DFT results

## InGd₃N [Pm3̄m, No. 221]
DFT (PBE) results
total spin moment: 0.00 μB per formula unit

## CrPdO₂ [R3̄m, No. 166]
r²SCAN+rVV10 results
remark: in its own antiferromagnetic order
net moment: 0.00 μB/formula unit

## Mn3FeIr2 [Imma]
DFT (r2SCAN) results
total magnetic moment per formula unit: 0.00 μB

## MnCdTe₂ [P4̄m2, No. 115]
LDA+U results
magnetic moment: 0.00 μB/formula unit

## CoMn₂Ba₂F₁₀ [C2/m, No. 12]
DFT (r2SCAN) results
magnetic moment per formula unit: 0.00 μB

## low-temperature monoclinic BiBaO₃ [P2₁/c, No. 14]
DFT (r2SCAN) results
total magnetic moment: 0.00 μB per formula unit

## In₂ZrSc₉ [P4/mmm, No. 123]
DFT (r2SCAN) results
net moment: 0.00 μB/formula unit

## Na₃PO₂S₂ [Cm, No. 8]
r²SCAN+rVV10 results
magnetic moment: 0.00 μB per formula unit